vanadium aluminum tin carbide V4AlSnC2 (P-6m2, #187) by r²SCAN => unit-cell volume 100.6 Å³, number of atoms in the cell 8
RhCoAl intermetallic (Fmmm, #69) by GGA-PBEsol => volume of the unit cell 333.0 Å³, number of formula units Z 8
Ga2Al3P5 (I-4m2) by GGA-PBEsol => unit cell volume (20 atoms) 406.7 Å³
C13H6F4I2N2S (P-1) by r²SCAN+rVV10 => unit cell volume (56 atoms) 761.0 Å³, volume per atom 13.59 Å³
BMg3N3 (P6_3/mmc, #194) by PET-OMat-S (machine-learned potential) => unit cell volume (14 atoms) 177.4 Å³
zirconium molybdenum telluride ZrMoTe4 (P2/m, #10) by r²SCAN+rVV10 => volume of the conventional unit cell (Z = 1) 171.9 Å³, volume per atom 28.65 Å³
bismuth magnesium thorium oxide Bi2Mg14Th2O21 (C2/m, #12) by r²SCAN+U => unit cell volume 1767 Å³, number of atoms in the cell 156
Cd2SnPbPAs3 (P1) by WC => unit cell volume 227.1 Å³, number of formula units Z 1
BaY2CuO5 (Pnma) by revPBE+D3 => unit cell volume (36 atoms) 492.1 Å³
rock-salt BaS (Fm-3m) by revPBE => unit cell volume (Z = 4) 274.4 Å³
BeP2Si (I-42d, #122) by r²SCAN => unit cell volume 267.1 Å³, number of formula units Z 4
lithium strontium lanthanum fluoride LiSrLaF6 (P3, #143) by r²SCAN+rVV10 => unit cell volume 115.3 Å³, number of formula units Z 1, volume per atom 12.81 Å³
Zr3W2 intermetallic (Fmmm, #69) by GGA-PBEsol (remark: doubtful: it relaxed to a cell whose proportions differ from the given one's by over 8%) => volume of the unit cell 381.5 Å³, number of formula units Z 4
C4NV4W (R-3m, #166) by GGA-PBEsol => unit cell volume (hexagonal axes, Z = 3) 270.3 Å³, volume per atom 9.011 Å³
Mg2Y3Al intermetallic (P-3m1, #164) by PET-OMAD-S (machine-learned potential) => cell volume V 150.1 Å³, number of formula units Z 1
GeSiW (I4mm, #107) by SevenNet-l3i5 (machine-learned potential) => unit cell volume (Z = 2) 86.98 Å³